## YLa4S5 (space group I4/m, No. 87)
r2SCAN meta-GGA results
average QTAIM atomic volume of La: 22.6 Å³
average QTAIM atomic volume of Y: 16.1 Å³
average QTAIM atomic volume of S: 28.0 Å³

## LiKRb2Br4 (space group Imma, No. 74)
r2SCAN meta-GGA results
electronic band gap at the r2SCAN level without SOC: 4.84 eV

## Zr2PdAgF11 (space group C2/m, No. 12)
r2SCAN meta-GGA results
m*_DOS (electrons): 27 mₑ
effective density of states for electrons at T = 300 K: 3.5e+21 cm^-3
energy separation to the next conduction band of the same spin: 0.00 eV
hole effective mass m_p*: 7.5 mₑ
hole density-of-states effective mass: 17 mₑ
effective density of states in the valence band at 300 K: 1.7e+21 cm^-3

## CaSr2O3 (space group P-3m1, No. 164), Eu_{Ca}
r2SCAN with HSE06 band edges results
ZPL for capture of a valence-band hole (initial charge state 0): 3.12 eV
structural relaxation energy after a defect of charge 0 captures a hole: 0.96 eV
mean phonon energy ħω for hole capture at q = 0: 50 meV
lower limit of the Huang-Rhys parameter for hole capture at q = 0: 19.1
classical barrier ΔE_b for non-radiative hole capture in the 0 charge state: 1.20 eV
peak photon energy emitted if hole capture by the 0 charge state is radiative: 2.15 eV

## half-Heusler TiPtSn (space group F-43m)
r2SCAN + SOC results
remark: The undoped crystal's own electrons and holes change the coefficient by 10 μV/K or more up to 10¹⁸ per cm³ at 600 K and up to 10¹⁹ at 900 K, and the second set's often at heavier doping and lower temperature too. Those values hang on the gap, and on giving electrons and holes the same relaxation time
σ/τ (undoped, 600 K): 0.0029 ×10¹⁸ per Ω m s
σ/τ (undoped, 900 K): 0.091 ×10¹⁸ per Ω m s

## MnC2O6 (space group R-3, No. 148)
r2SCAN+U+rVV10 results
magnetic transition temperature from mean-field theory (MFT): 95 K
T_CW: 95 K

## AgErBaS3 (space group C2/m, No. 12)
r2SCAN meta-GGA results
highest phonon frequency ω_max: 297 cm⁻¹
highest Γ-point LO phonon wavenumber: 297 cm⁻¹
mean vibrational frequency: 150 cm⁻¹
Debye temperature from the mean phonon frequency: 288 K
maximum phonon gap: 15 cm⁻¹
ZPVE: 27.9 meV per atom

## Rh3HfSi2 (space group C2/m, No. 12)
r2SCAN meta-GGA results
distance between the nearest rhodium and silicon atoms: 2.26 angstrom
distance between the nearest hafnium and rhodium atoms: 2.85 angstrom
distance between the nearest hafnium and silicon atoms: 2.90 angstrom

## PtTiY (space group P4/nmm, No. 129)
PET-OMat-S (machine-learned potential) results
softest optical mode frequency at q = 0 (negative if unstable): 68.66 cm⁻¹

## InLiS2 (space group I4_1/amd, No. 141)
GGA-PBEsol results
static ε_r: 34.4

## CeNiBiH2 (space group P63/mmc)
r2SCAN meta-GGA results
Ce-site μ_spin magnitude (incl. SOC): 0.97 μ_B

## La2Pd2GeAs (space group P-6m2)
PET-OMAD-S (machine-learned potential) results
bulk modulus: 91 GPa